Compound; Space group; Method; Excess enthalpy over a mechanical mixture of Fm-3m NaBr and Fm-3m NaCl [meV/atom]; Poisson's ratio (Voigt–Reuss–Hill average)
ordered NaBr₀.₅Cl₀.₅; P4/mmm; LAK; 8.875; 0.232